Cd2InTaO6 (space group R3), no spin
functional: r2SCAN
volumetric mass density: 8.15 g/cm³
cohesive energy per atom: 5.03 eV per atom

Gd1 O8 Rb1 W2 (space group C2/c, #15), at 300 K
functional: r2SCAN
κ_L: 2.9 W/m-K
isotopically pure κ_ph: 2.9 W/m-K
lattice thermal conductivity κ_L for 100 nm grains: 2.3 W/m-K
lattice contribution to the thermal diffusivity: 1.2 mm²/s
C_V per unit volume: 2.32 MJ/(m³ K)
mode-heat-capacity-weighted average anharmonic linewidth as a percentage of frequency: 1.7

Ag1 Ga1 Ge1 Se4 (space group I-4, #82)
functional: r2SCAN+rVV10
B/G: 2.21
v_l: 3.37 km/s
shear wave velocity: 1.79 km/s
Debye-averaged speed of sound: 2.00 km/s
T_D: 202 K
glass limit of κ_lat: 0.45 W/m-K

Ag1 Co1 Ga4 Sc2 (space group Amm2, #38)
functional: r2SCAN
remark: metallic, and in good metals electrons carry most of the heat
B/G: 1.93
v_l: 5.12 km/s
shear wave velocity: 2.83 km/s
Debye-averaged speed of sound: 3.16 km/s
T_D: 370 K
glass limit of κ_lat: 0.93 W/m-K

Au2 Ge1 Mg4 (space group R-3m, #166)
functional: r2SCAN
EFG V_zz (Ge): 6.72 ×10²¹ V/m²
Ge quadrupolar asymmetry parameter η_Q: 0.00
unsigned quadrupole coupling constant (QCC) of Ge: 31.8 MHz
highest pure quadrupole resonance frequency of germanium: 5.31 MHz

Ca2 Rh3 Y2 (space group R-3m, #166)
functional: r2SCAN
interband imaginary permittivity ε″ at 3 eV: 7.6
interband imaginary permittivity ε″ at 5 eV: 7.7

Mg7 N6 Si1 (space group Ibam, #72)
functional: r2SCAN shifted to the HSE06 gap
refractive index for 589 nm light polarised parallel to the a-axis: 2.21
n_b(589 nm): 2.19
index of refraction along c at a wavelength of 589 nm: 2.23

VGeSb (space group P4/nmm)
functional: r2SCAN
CIELAB lightness: 78
CIELAB a*: 0.00
b* (CIELAB color): -2
C*: 2

Ag1 Ga5 Te8 (space group C2, #5)
functional: r2SCAN + spin-orbit coupling
remark: The undoped crystal's own electrons and holes change the coefficient by 10 μV/K or more up to 10¹⁸ per cm³ at 300 K, up to 10¹⁹ at 600 K and up to 10²⁰ at 900 K, and the second set's often at heavier doping and lower temperature too. Those values, of which some even have their sign reversed, hang on the gap, and on giving electrons and holes the same relaxation time. r2SCAN usually makes a gap too narrow. HSE06 gives these bands a gap of 0.56 eV
σ/τ (undoped, 300 K): 0.016 ×10¹⁸ per Ω m s
σ/τ (undoped, 600 K): 0.35 ×10¹⁸ per Ω m s
σ/τ (undoped, 900 K): 1.3 ×10¹⁸ per Ω m s

Fe1 Mg5 O6 (space group C2/m, #12)
functional: r2SCAN+U
EFG V_zz (Fe): 19.2 ×10²¹ V/m²
Fe quadrupolar asymmetry parameter η_Q: 0.14

Hf1 In6 Mg5 (space group Immm, #71)
functional: r2SCAN
orbital-resolved DOS at E_F for Hf 5d (eV⁻¹ per Hf atom): 1.22
orbital-resolved DOS at E_F for In 5s (eV⁻¹ per In atom): 0.085
orbital-resolved DOS at E_F for In 5p (eV⁻¹ per In atom): 0.34

Ge1 Hf1 Ti1 (space group I4/mmm, #139), Ge_Hf^× defect, 30-atom cell, from the pure elements
functional: r2SCAN
defect formation energy: 3.24 eV

K2NaMnO4 (space group Fddd)
functional: r2SCAN+U
G: 23.5 GPa
E: 59.7 GPa
Poisson ratio (ν): 0.27
volumetric mass density: 2.94 g/cm³
bulk modulus B: 43.3 GPa
universal anisotropy index A^U: 0.32

rock-salt argentous fluoride (space group Fm-3m, #225)
functional: r2SCAN
CIELAB lightness: 45
CIELAB a*: 1
b* (CIELAB color): 4
C*: 4

stannite CZGeSe (space group I-42m, #121), conduction electrons
functional: HSE06 + spin-orbit coupling
maximum S²σ/τ at 300 K for abs(S) ≥ 100 μV/K: 1.2 ×10¹⁰ W/(m K² s)
maximum S²σ/τ at 600 K for abs(S) ≥ 100 μV/K: 12 ×10¹⁰ W/(m K² s)

PbBi2S4 (space group R-3m), sheet, 1 layer
functional: vdW-DF-cx
surface electron affinity: 5.33 eV

Au2 O8 Sr5 (space group I4/mmm, #139)
functional: r2SCAN
number of electrons in occupied 5d states per Au atom: 8.8
centre of gravity of the occupied Au 5d states with respect to the top of the valence band: -4.28 eV
number of electrons in occupied 2p states per O atom: 5.2
centre of gravity of the occupied O 2p states with respect to the top of the valence band: -2.03 eV

Br2 Cl1 Fe1 (space group Imm2, #44)
functional: r2SCAN+U+rVV10
formation energy from the elements: -0.73 eV per atom

Ga3 Ir1 Rh2 Sc3 (space group P-62m, #189)
functional: PET-OMAD-S (machine-learned potential)
lowest zone-center optical phonon frequency (negative if imaginary): 91.38 1/cm

Ce1 Ga1 Pt1 (space group Pnma, #62)
functional: r2SCAN
atomic volume: 20.8 Å³/atom

Au5 Sc1 Zn6 (space group Immm, #71)
functional: r2SCAN
interband imaginary permittivity ε″ at 0.5 eV: 107
interband imaginary permittivity ε″ at 0.75 eV: 69
interband imaginary permittivity ε″ at 1 eV: 46
interband imaginary permittivity ε″ at 1.25 eV: 46
interband imaginary permittivity ε″ at 1.5 eV: 44
interband imaginary permittivity ε″ at 2 eV: 30

C22H42Si2 (space group P-1)
functional: r2SCAN+rVV10
mean Si Bader volume: 4.6 Å^3
mean C Bader volume: 11.2 Å^3
mean H Bader volume: 7.0 Å^3

CsCl-type PrHg(110) on rhombohedral InGaZnO4(11-20)
functional: r2SCAN+rVV10 with HSE06 band edges
remark: this method failed a lab check: a barrier's change between two metals on one substrate; 4f levels left out
n-type Schottky barrier: -0.160 eV
p-type Schottky barrier: 3.15 eV

Ti3N2 (space group R-3c)
functional: r2SCAN
number of electrons in occupied 3d states per Ti atom: 2.7
occupied Ti 3d band center relative to the Fermi level: -2.38 eV
number of electrons in occupied 2p states per N atom: 4.1
occupied N 2p band center relative to the Fermi level: -5.10 eV